Computed values

Within r2SCAN+rVV10, copper(II) fluorosulfate (space group P-1, No. 2) (remark: without LO-TO splitting) is found to have a highest-frequency Γ mode without LO–TO splitting of 1288 cm^-1.
Sc5Co4Cu (space group P4/mmm, No. 123) was studied in DFT (PBEsol) (remark: without LO-TO splitting), where its highest-frequency Γ mode without LO–TO splitting equals 316 cm^-1.
NbPd6Sn (space group P4/mmm, No. 123) was studied in DFT (PBEsol) (remark: without LO-TO splitting), where its highest-frequency Γ mode without LO–TO splitting equals 220 cm^-1.
Within r2SCAN meta-GGA, vacancy-ordered double perovskite K2PdCl6 (space group Fm-3m) (remark: has imaginary modes; without LO-TO splitting) is found to have a highest-frequency Γ mode without LO–TO splitting of 344 cm^-1.
Within DFT (PBEsol), NbPd (space group P4/mmm, No. 123) (remark: without LO-TO splitting) is found to have a highest-frequency Γ mode without LO–TO splitting of 206 cm^-1.
Within r2SCAN+rVV10, Ba3LaScS6 (space group R-3c) (remark: without LO-TO splitting) is found to have a highest-frequency Γ mode without LO–TO splitting of 310 cm^-1.
InGeSbI6 (space group P312, No. 149) was studied in SevenNet-0 (machine-learned potential) (remark: without LO-TO splitting), where its highest-frequency Γ mode without LO–TO splitting equals 129 cm^-1.
Sn2Ge3 (space group R3m) was studied in PET-OMat-S (machine-learned potential) (remark: without LO-TO splitting), where its highest-frequency Γ mode without LO–TO splitting equals 252 cm^-1.
Ba3As2P (space group P-62m, No. 189) was studied in r2SCAN+rVV10 (remark: without LO-TO splitting), where its highest-frequency Γ mode without LO–TO splitting equals 416 cm^-1.
Zr2FeIr2CoGa2 (space group P-4m2, No. 115) was studied in HSE06 hybrid DFT (remark: without LO-TO splitting), where its highest-frequency Γ mode without LO–TO splitting equals 276 cm^-1.
Within DFT (PBEsol), Nb4WCr3N4 (space group Amm2, No. 38) (remark: without LO-TO splitting) is found to have a highest-frequency Γ mode without LO–TO splitting of 632 cm^-1.
theta-Al2Cu (space group I4/mcm, No. 140) was studied in DFT (PBEsol) (remark: without LO-TO splitting), where its highest-frequency Γ mode without LO–TO splitting equals 324 cm^-1.